Compound & Space group & System & Functional & Result \\
\hline
Sr3LaO4 & P4/nmm & - & r²SCAN & minimum plasma frequency over polarization directions 0.01 eV; second-largest principal plasma energy ħω_p as a fraction of the largest 1; flat-surface solar absorptance 68 %; visible light transmittance of a film 10 nm thick 90 %; localised surface plasmon Q factor (−ε$_{1}$/ε$_{2}$) for 633 nm light 0.04; reflectance at 633 nm 16 % \\
K$_{2}$GeH$_{2}$ & #2 & - & r²SCAN & minimum plasma frequency over polarization directions 0.38 eV; second-largest principal plasma energy ħω_p as a fraction of the largest 0.95; flat-surface solar absorptance 62 %; visible light transmittance of a film 200 nm thick 15 %; localised surface plasmon Q factor (−ε$_{1}$/ε$_{2}$) for 555 nm light 0.00; reflectance at 555 nm 6 % \\
Ba$_{3}$InTa$_{4}$O$_{12}$ & #229 & - & r²SCAN & minimum plasma frequency over polarization directions 4.27 eV; second-largest principal plasma energy ħω_p as a fraction of the largest 1; flat-surface solar absorptance 46 %; visible light transmittance of a film 10 nm thick 96 %; localised surface plasmon Q factor (−ε$_{1}$/ε$_{2}$) for 633 nm light 0.00; reflectance at 633 nm 20 % \\
CaUPt2Ge2 & Pmn21 & wavelength: 633, thickness: 10 & r²SCAN & minimum plasma frequency over polarization directions 1.28 eV; second-largest principal plasma energy ħω_p as a fraction of the largest 0.83; localised surface plasmon Q factor (−ε$_{1}$/ε$_{2}$) for 633 nm light 0.00; width of the spectral range with hyperbolic behavior 0.00 eV \\